Calculations on perovskite rubidium cobalt trifluoride with LDA yield a total moment μ_tot of 0.00 μB per formula unit.
With r2SCAN+rVV10, we obtain for C8H14Cu2N6O5 in C2/c a magnetic moment of 0.00 μB per formula unit.
With r2SCAN, we obtain for BaIn2Po4 in Cccm a total spin moment per formula unit of 0.00 μB.
Calculations on CoNiPt2 in P4/mmm with LDA yield a net magnetic moment of 3.35 μB per formula unit.
Calculations on PdPt4 in Immm with PBEsol yield a magnetic moment of 0.00 μB/formula unit.
With r2SCAN, we obtain for ScCuZnP2 in P3m1 a net moment of 0.00 μB/formula unit.
With PBEsol+SOC, we obtain for TaCo2Pd in Pmmn (remark: another spin order may be lower) a total spin moment per formula unit of 1.07 μB.
With r2SCAN+rVV10, we obtain for BaFeTeO6 in P312 (remark: doubtful: the run may have ended in a false, metastable or unconverged electronic or spin state) a total spin moment of 4.00 μB per formula unit.
Calculations on SrAl3Si in P4/nmm with PBEsol yield a net moment of 0.00 μB/formula unit.
Calculations on IrMo2Te4I3 in P312 with r2SCAN+D4 yield a magnetic moment per formula unit of 0.00 μB.
With r2SCANh, we obtain for Y8MnSc18N27 in C2/m (remark: the magnetic order is undecided) a total magnetic moment of 4.00 μB/formula unit.
With r2SCAN, we obtain for c-Zr3N4 in I-43d a total magnetic moment per formula unit of 0.00 μB.
With r2SCAN, we obtain for NiInC in I4/mmm a magnetic moment of 0.00 μB per formula unit.
Calculations on Ca4Cr2O7 in Cmce with r2SCAN yield a total spin moment per formula unit of 0.00 μB.
Calculations on NaTb2Mg2Zr4B10 in P-3m1 with r2SCAN+rVV10 (remark: 4f moments left out) yield a magnetic moment per formula unit of 0.00 μB.
With optB86b-vdW, we obtain for L12 LuPt3 in Pm-3m a net magnetic moment of 0.00 μB per formula unit.
Calculations on PdMn in P4/mmm with PBE yield a total spin moment of 0.00 μB/formula unit.
With r2SCAN, we obtain for Ca4TiN4 in Cmcm a magnetic moment of 0.00 μB/formula unit.
With r2SCAN+rVV10, we obtain for Ba2Pt in Fm-3m a total spin moment per formula unit of 0.00 μB.
With PBE, we obtain for moly disilicide in F222 a total magnetic moment per formula unit of 0.00 μB.
Calculations on LaZn2P2 in P-3m1 with r2SCAN yield a magnetic moment of 0.00 μB per formula unit.
With r2SCAN+U, we obtain for KCuMg3V3O12 in C2/c a total magnetic moment of 0.00 μB/formula unit.
Calculations on Li5Cu2Ni3O10 in P-1 with r2SCAN yield a net magnetic moment of 0.00 μB per formula unit.
Calculations on Sc3Rh3FeCo2Cd3 in Imm2 with r2SCAN (remark: doubtful: it relaxed to a cell whose proportions differ from the given one's by over 8%; another spin order may be lower) yield a magnetic moment of 4.33 μB per formula unit.